With DFT (r2SCAN), we obtain for Mg2Pd3Ga2 (C2/m, #12) an ε_2^inter(3 eV) of 11 and an ε_2^inter(5 eV) of 6.1.
Calculations on AgZnSb (Aem2, #39) with DFT (r2SCAN) yield an ε_2^inter(3 eV) of 22 and an ε_2^inter(5 eV) of 6.2.
Calculations on Rh5B4 (P6_3/mmc, #194) with DFT (r2SCAN) yield an ε_2^inter(0.5 eV) of 26, an ε_2^inter(0.75 eV) of 15, an ε_2^inter(1 eV) of 19, an ε_2^inter(1.25 eV) of 24, an ε_2^inter(1.5 eV) of 24 and an ε_2^inter(2 eV) of 15.
Calculations on Sr2Au4InGe3 (P-4m2, #115) with DFT (r2SCAN) yield an ε_2^inter(3 eV) of 11 and an ε_2^inter(5 eV) of 6.2.
Calculations on LaIrPtSn2 (P4/nmm, #129) with DFT (r2SCAN) yield an ε_2^inter(0.5 eV) of 68, an ε_2^inter(0.75 eV) of 53, an ε_2^inter(1 eV) of 37, an ε_2^inter(1.25 eV) of 21, an ε_2^inter(1.5 eV) of 14 and an ε_2^inter(2 eV) of 11.
Calculations on La5Ni2Cu5 (C2/m) with DFT (r2SCAN) yield an ε_2^inter(0.5 eV) of 92, an ε_2^inter(0.75 eV) of 57, an ε_2^inter(1 eV) of 43, an ε_2^inter(1.25 eV) of 32, an ε_2^inter(1.5 eV) of 23 and an ε_2^inter(2 eV) of 15.
Calculations on V2NiAu (P4/mmm, #123) with DFT (r2SCAN) yield an ε_2^inter(3 eV) of 21 and an ε_2^inter(5 eV) of 5.9.
With DFT (r2SCAN), we obtain for Ni5Ir3 (P4/mmm, #123) an ε_2^inter(3 eV) of 13 and an ε_2^inter(5 eV) of 6.1.
Calculations on Y3Al2 (P4/mbm) with DFT (r2SCAN) yield an ε_2^inter(0.5 eV) of 70, an ε_2^inter(0.75 eV) of 47, an ε_2^inter(1 eV) of 39, an ε_2^inter(1.25 eV) of 32, an ε_2^inter(1.5 eV) of 18 and an ε_2^inter(2 eV) of 8.7.
With DFT (r2SCAN), we obtain for Cu2IrS4 (Imma, #74) an ε_2^inter(3 eV) of 8.6 and an ε_2^inter(5 eV) of 4.9.
Calculations on BaInSb (Pnma) with r2SCAN+rVV10 yield an ε_2^inter(0.5 eV) of 19, an ε_2^inter(0.75 eV) of 7.9, an ε_2^inter(1 eV) of 4.9, an ε_2^inter(1.25 eV) of 6.7, an ε_2^inter(1.5 eV) of 10 and an ε_2^inter(2 eV) of 17.
With DFT (r2SCAN), we obtain for Zr4Ti3Co2 (C2/m) an ε_2^inter(0.5 eV) of 98, an ε_2^inter(0.75 eV) of 57, an ε_2^inter(1 eV) of 41, an ε_2^inter(1.25 eV) of 35, an ε_2^inter(1.5 eV) of 32 and an ε_2^inter(2 eV) of 25.
With DFT (r2SCAN), we obtain for Zr4SnSbN2 (P-6m2, #187) an ε_2^inter(3 eV) of 14 and an ε_2^inter(5 eV) of 7.3.
With DFT (r2SCAN), we obtain for Ba4AgAu (P4/mmm, #123) an ε_2^inter(0.5 eV) of 43, an ε_2^inter(0.75 eV) of 24, an ε_2^inter(1 eV) of 23, an ε_2^inter(1.25 eV) of 20, an ε_2^inter(1.5 eV) of 13 and an ε_2^inter(2 eV) of 3.9.
With DFT (r2SCAN), we obtain for VPdPt2 (I4/mmm, #139) an ε_2^inter(3 eV) of 21 and an ε_2^inter(5 eV) of 5.6.
Calculations on La2NiSn2 (C2/m, #12) with DFT (r2SCAN) yield an ε_2^inter(3 eV) of 12 and an ε_2^inter(5 eV) of 7.7.